Calculated properties

r²SCAN predicts that Ba2SnSbO6 (space group Fm-3m) has a conventional cell volume of 588.0 Å³, a number of atoms in the cell of 40 and a volume per atom of 14.70 Å³.

GGA-PBEsol predicts that SrPdCl6 (space group R-3m) has a cell volume (hexagonal axes, 24 atoms) of 645.7 Å³.

r²SCAN+U predicts that Ni3GeO5 (space group P21) has a volume of the conventional unit cell of 202.0 Å³ and a number of atoms in the cell of 18.

rev-vdW-DF2 gives GeSb4Se7 (space group P-3m1) a cell volume (Z = 1) of 315.1 Å³ and a volume per atom of 26.26 Å³.

r²SCAN predicts that Nd2CoRuSi2 (space group P-4m2) has a unit cell volume (6 atoms) of 117.8 Å³.

r²SCAN+rVV10 gives BaCaW2O8 (space group I-4m2) a unit-cell volume of 408.5 Å³ and a number of formula units Z of 2.

r²SCAN predicts that TaNb2N3 (space group P-6m2) has a cell volume V (Z = 1) of 64.98 Å³.

PET-OMAD-S (machine-learned potential) gives beta-Li3VO4 a volume of the unit cell (16 atoms) of 167.7 Å³.

r²SCAN predicts that ZnTi3N2 (space group P63/mmc) has a cell volume of 142.3 Å³ and a number of formula units Z of 2.

GGA-PBE gives AlCrO2(OH)2 (space group Pc) a volume of the unit cell (16 atoms) of 134.7 Å³.

MACE-MPA-0 (machine-learned potential) predicts that ScBi2AlO6 (space group R3) (remark: doubtful: it relaxed to a cell whose proportions differ from the given one's by over 8%) has a cell volume V (hexagonal axes) of 529.9 Å³ and a number of atoms in the cell of 30.

r²SCAN predicts that ScZrFe4 (space group F-43m) has a unit-cell volume (24 atoms) of 353.3 Å³ and a volume per atom of 14.72 Å³.

MACE-MPA-0 (machine-learned potential) predicts that Pb2LaNbO6 (space group Pmm2) has a cell volume V (10 atoms) of 182.3 Å³.

r²SCAN gives Al2Ga2NAs3 (space group P3m1) a unit-cell volume (Z = 1) of 158.4 Å³.

r²SCAN predicts that Hf3Ti2GeO12 (space group I41/a) has a volume of the conventional unit cell (Z = 4) of 753.1 Å³.

SevenNet-l3i5 (machine-learned potential) gives TaMoC2 (space group R-3m) a unit cell volume (hexagonal axes) of 130.7 Å³ and a number of formula units Z of 3.

PET-OMat-S (machine-learned potential) gives Ca2ScVO6 (space group P4/mmm) a unit cell volume of 123.0 Å³ and a number of formula units Z of 1.

PET-OMAD-S (machine-learned potential) predicts that TaCu2 (space group Immm) has a volume of the unit cell of 80.82 Å³ and a number of atoms in the cell of 6.

GGA-PBEsol predicts that PbNdV2O5 (space group P4/mmm) has a cell volume V (Z = 1) of 107.1 Å³ and a volume per atom of 11.91 Å³.

GGA-PBE gives LiCo3Fe3SiGe3 (space group R3m) a unit-cell volume (hexagonal axes) of 407.4 Å³ and a number of atoms in the cell of 33.

rMS-RPBEl predicts that CrB-type YSi has a unit cell volume of 174.9 Å³, a number of formula units Z of 4 and a volume per atom of 21.86 Å³.

MACE-MPA-0 (machine-learned potential) gives KYO2 (space group R-3m) a volume of the conventional unit cell (hexagonal axes) of 199.6 Å³ and a number of formula units Z of 3.

PBE+D3(BJ) gives ordered Sn0.5Ge0.5P (space group R3m) a volume of the conventional unit cell (hexagonal axes, 12 atoms) of 314.8 Å³.

SCAN gives MnBiO3 (space group Pm-3m) a unit cell volume of 57.58 Å³ and a number of formula units Z of 1.